Calculated properties

Calculations on β-MgMoO₄ with hybrid DFT (HSE06) yield a unit-cell volume (Z = 8) of 644.1 Å³. With hybrid DFT (HSE06), we obtain for LaAuAs (lanthanum gold arsenide) (I4₁md) a unit cell volume (Z = 4) of 287.2 Å³. Calculations on F₅Gd₃OS (Pm) with DFT (r2SCAN) yield a unit cell volume of 291.2 Å³, a number of formula units Z of 2 and a volume per atom of 14.56 Å³. Calculations on Sn₂Te₅ (tin telluride) (C2/m) with r²SCAN+rVV10 yield a unit cell volume of 490.0 Å³ and a number of formula units Z of 2. With B3LYP, we obtain for RbInS2 (C2/c) a unit cell volume (Z = 16) of 2044 Å³ and a volume per atom of 31.94 Å³. With DFT (r2SCAN), we obtain for intermetallic RhPt₆Ag (P4/mmm) a cell volume (8 atoms) of 122.6 Å³. With DFT-PBEsol, we obtain for intermetallic La₂Ni₂Ag (Cmmm) a volume of the unit cell of 209.8 Å³ and a number of atoms in the cell of 10. Calculations on Ra2AcSbO6 (P-3m1) with r²SCANh yield a volume of the unit cell (10 atoms) of 212.4 Å³.